Calculated properties

r²SCAN gives a neutral aluminum vacancy defect (Vac<sub>Al</sub>) in LaCr<sub>2</sub>Al<sub>20</sub> (Fd-3m) (site 16c at 0 0 0, Al-rich) a ΔE<sub>f</sub> of 0.3 eV.
rev-vdW-DF2 predicts that a neutral hafnium antisite on the tellurium site (Hf<sub>Te</sub>) in Hf<sub>2</sub>NbTe<sub>2</sub> (I4/mmm) (25-atom cell, from the pure elements) has a ΔE<sub>f</sub> of 2.8 eV.
rMS-RPBEl gives a neutral scandium antisite on the hafnium site (Sc<sub>Hf</sub>) in ScHf<sub>2</sub>B<sub>6</sub> (P-31m) (27-atom cell, from the pure elements) (remark: doubtful: it includes the strain energy of another functional's geometry) a ΔE<sub>f</sub> of 0.7 eV.
HSE predicts that a neutral fluorine vacancy defect (Vac<sub>F</sub>) (site 3 of 3) in Mn<sub>3</sub>ZnF<sub>8</sub> (C222) (36-atom cell, from the pure elements) (remark: not the ground state) has a ΔE<sub>f</sub> of 5.4 eV.
r²SCAN predicts that a neutral selenium vacancy defect (Vac<sub>Se</sub>) (site 2 of 2) in Ge<sub>7</sub>S<sub>2</sub>Se<sub>2</sub>Te<sub>3</sub> (Cm) (56-atom cell, from the pure elements) has a ΔE<sub>f</sub> of 2.7 eV.
r²SCAN predicts that a neutral interstitial oxygen atom (O<sub>i</sub>) in Ca<sub>8</sub>Y (I4/mmm) (27-atom cell, Ca-rich) has a ΔE<sub>f</sub> of -5.7 eV.
HSE predicts that a neutral Rh-on-Si antisite in IrRhCuSi (F-43m) (32-atom cell, from the pure elements) (remark: doubtful: it includes the strain energy of another functional's geometry) has a ΔE<sub>f</sub> of 3.2 eV.
r²SCAN gives a neutral oxygen vacancy defect (Vac<sub>O</sub>) in Ca<sub>3</sub>La<sub>3</sub>(BO<sub>3</sub>)<sub>5</sub> (P6<sub>3</sub>mc) (site 6c at 0.08 0.92 0.98, O-rich) a ΔE<sub>f</sub> of 6.2 eV.
WC predicts that a neutral magnesium vacancy defect (Vac<sub>Mg</sub>) in MgRh<sub>3</sub>B (Amm2) (30-atom cell, from the pure elements) (remark: doubtful: it includes the strain energy of another functional's geometry) has a ΔE<sub>f</sub> of 2.5 eV.
r²SCAN predicts that a neutral O vacancy in Bi6SeO12 (R-3) (site 18f at 0.04 0.16 0.89, O-rich) (remark: Another defect let the crystal relax to a form that is 7 meV per atom lower, so the crystal is unstable at 0 K, and these numbers are for the undistorted form) has a ΔE<sub>f</sub> of 0.7 eV.
r2SCAN+SOC predicts that the neutral yttrium self-interstitial (Y<sub>i</sub>) in YIrZn (P31m) (27-atom cell, from the pure elements) (remark: doubtful: a label or description may not fit the structure that was computed) has a ΔE<sub>f</sub> of 2.2 eV.
r²SCAN gives a neutral silver vacancy defect (Vac<sub>Ag</sub>) in AgAuS<sub>2</sub> (P2<sub>1</sub>/c) (32-atom cell, from the pure elements) a ΔE<sub>f</sub> of 1.1 eV.
r2SCAN+U gives a neutral oxygen vacancy defect (Vac<sub>O</sub>) in Sr<sub>3</sub>Ni<sub>2</sub>O<sub>6</sub> (R-3c) (O-rich) a ΔE<sub>f</sub> of 2.3 eV.
GGA-PBEsol predicts that a neutral titanium vacancy defect (Vac<sub>Ti</sub>) (next to 4 Ag and 8 Ti) in Ti<sub>4</sub>AuAg (P4/mmm) (24-atom cell, from the pure elements) has a ΔE<sub>f</sub> of 2.7 eV.
SevenNet-0 (machine-learned potential) predicts that a neutral aluminum vacancy defect (Vac<sub>Al</sub>) (site 1 of 3) in Sc<sub>4</sub>Al<sub>3</sub>N<sub>7</sub> (Cm) (42-atom cell, from the pure elements) has a ΔE<sub>f</sub> of 6.1 eV.
r²SCAN gives a neutral copper vacancy defect (Vac<sub>Cu</sub>) in Ba<sub>4</sub>La<sub>2</sub>Cu<sub>6</sub>O<sub>13</sub> (Fmmm) (site 16m at 0 0.25 0.32, Cu-rich) a ΔE<sub>f</sub> of 1.8 eV.